DFT results

## In$_{2}$K$_{2}$CsI$_{5}$ in No. 12
PET-MAD-S 1.6 (machine-learned potential) results
unit cell volume (20 atoms): 926.2 Å³

## HfS$_{2}$ in No. 12
PET-OMAD-S (machine-learned potential) results
unit cell volume: 389.2 Å³
number of formula units Z: 6

## AlCr$_{3}$ in No. 223
r2SCAN-L results
unit cell volume: 94.55 Å³
number of formula units Z: 2

## AlVSb in No. 151
DFT-PBE results
unit cell volume (9 atoms): 154.0 Å³
volume per atom: 17.11 Å³

## ordered Cs$_{0.5}$Rb$_{1.5}$S in No. 115
hybrid DFT (HSE06) results
unit cell volume: 245.5 Å³
number of atoms in the cell: 6

## MoW$_{2}$Te$_{2}$Se$_{2}$S$_{2}$ in No. 156
r2SCAN+rVV10 results
unit cell volume (Z = 1): 197.0 Å³

## Sn$_{4}$C$_{3}$Ge in No. 156
rVV10 results
unit cell volume: 157.7 Å³
number of atoms in the cell: 8

## Ga2AlBSb4 in P3m1
OFR2 results
unit cell volume: 207.1 Å³
number of atoms in the cell: 8

## monoclinic CrCl$_{3}$
rev-vdW-DF2 results
unit cell volume (Z = 4): 351.3 Å³
volume per atom: 21.96 Å³

## Hg4SeTe3 in Pm
DFT (r2SCAN) results
unit cell volume: 272.2 Å³
number of atoms in the cell: 8

## Ni$_{2}$CuTi$_{5}$ in No. 139
EAM (force field) results
unit cell volume (16 atoms): 244.7 Å³

## TaVN2 in P-3m1
DFT-PBEsol results
unit cell volume: 115.1 Å³
number of formula units Z: 3
volume per atom: 9.595 Å³

## AlN in P63/mmc
rev-vdW-DF2 results
unit cell volume (4 atoms): 61.77 Å³
volume per atom: 15.44 Å³

## MgKP in No. 194
DFT (r2SCAN) results
unit cell volume: 164.9 Å³
number of formula units Z: 2

## Sc$_{4}$SbTe$_{3}$ in No. 139
vdW-DF3-opt2 results
unit cell volume: 398.9 Å³
number of atoms in the cell: 16

## ZnSc$_{2}$N in No. 63
DFT-PBEsol results
unit cell volume (Z = 4): 235.0 Å³